DFT results

[r²SCAN] monoclinic HfO2 in P21/c, C on O's site next to W on Hf's site (remark: the host may rearrange around C_O–W_Hf(+8); C_O–W_Hf(+8) may not be converged; C_O–W_Hf can rearrange into a lower defect; the host may rearrange around C_O(+6); C_O(+6) may not be converged): pair binding energy (C_O[+6] + W_Hf[+2] -> (C_O-W_Hf)[+8], positive = bound) = -2.52 eV
[HSE06] β-gallium sesquioxide, Be replacing Ga complexed with Be replacing Ga: pair binding energy (Be_Ga[0] + Be_Ga[0] -> (Be_Ga-Be_Ga)[0], positive = bound) = 0.07 eV, pair binding energy (Be_Ga[-1] + Be_Ga[0] -> (Be_Ga-Be_Ga)[-1], positive = bound) = 0.09 eV, pair binding energy (Be_Ga[-1] + Be_Ga[-1] -> (Be_Ga-Be_Ga)[-2], positive = bound) = -0.31 eV
[r²SCAN] alpha-quartz silicon(IV) oxide, C replacing Si complexed with C replacing Si: pair binding energy (C_Si[0] + C_Si[+1] -> (C_Si-C_Si)[+1], positive = bound) = 1.22 eV
[HSE06] HfZrO4 in Pc, Sr on Hf's site next to Ti on Hf's site, an ordered alloy: pair binding energy (Fermi energy at mid-gap, positive = bound) = 0.34 eV, pair binding energy (Fermi energy at the conduction band edge, positive = bound) = -0.44 eV
[HSE06] wurtzite gallium mononitride in P63mc, C replacing N complexed with a Ga-site vacancy (remark: C_N–v_Ga(+2) can rearrange into a lower defect; C_N–v_Ga can rearrange into a lower defect): pair binding energy (Fermi energy at mid-gap, positive = bound) = 1.96 eV
[PBE0] InGaZnO4 (indium gallium zinc oxide) in P2/m, Ga on the Zn site complexed with Li replacing Zn, long-range-ordered alloy: pair binding energy (Ga_Zn[+1] + Li_Zn[0] -> (Ga_Zn-Li_Zn)[+1], positive = bound) = 0.09 eV, pair binding energy (Ga_Zn[+1] + Li_Zn[-1] -> (Ga_Zn-Li_Zn)[0], positive = bound) = 0.45 eV